We ran DFT-HSE06 on F6 Sn1 Zn1 in Fm-3m, #225 and found that its calculated energy band gap is 5.94 eV.

When the (11-20) surface of Pb2SnSTe2 in P3m1 (11.0 Å film) is calculated with HISS, the calculated energy band gap is 1.16 eV.

We ran DFT-HSE06 on Cl9 Cs3 Hg2 Pb1 in P-3m1, #164 and found that its calculated energy band gap is 1.28 eV.

We ran HSE12s on O1 Sc6 Se3 Te2 in C2/m, #12 and found that its calculated energy band gap is 0.00 eV.

When Ba2 Cd1 O6 W1 in I4/m, #87 is calculated with DFT-PBEsol, the calculated energy band gap is 3.18 eV.

We ran DFT-HSE06 on Cl2 Fe1 In1 O2 in Pmm2, #25 and found that its calculated energy band gap is 3.42 eV.

We ran r2SCAN+rVV10 on Cu9 Sc5 Se12 in P31m, #157 and found that its calculated energy band gap is 0.37 eV.

When Hf3 N4 Y1 in P63/mmc, #194 is calculated with DFT-HSE06, the calculated energy band gap is 0.00 eV.

We ran DFT-HSE06 on ordered CdSn0.5Ge0.5As2 in I-4, #82 and found that its calculated energy band gap is 0.41 eV.

When Te3 Ti1 in P4/mmm, #123 (ε_biax = -1% in the (110) plane) is calculated with PBEsol+DMFT, the calculated energy band gap is 0.00 eV.

We ran DFT-HSE06 on TiAuZnSn in Pmmm and found that its calculated energy band gap is 0.00 eV.

When ordered MgS0.5Se0.5 in I-42d, #122 (ε_biax = -2% in the (001) plane) is calculated with DFT-HSE06, the calculated energy band gap is 4.07 eV.

When Ga2 Mn1 Rh4 V1 in P4/mmm, #123 is calculated with DFT-r2SCAN, the calculated energy band gap is 0.00 eV.

We ran DFT (LDA) on Ba1 Ni1 Pb3 in I4mm, #107 (in the BaPdPb3 lattice) and found that its calculated energy band gap is 0.00 eV.

When Br8 Cd1 Mn3 in R-3m, #166 is calculated with DFT-HSE06, the calculated energy band gap is 3.78 eV.

When As3 In3 Mg3 S1 Se2 in Pmm2, #25 is calculated with DFT-HSE06, the calculated energy band gap is 1.19 eV.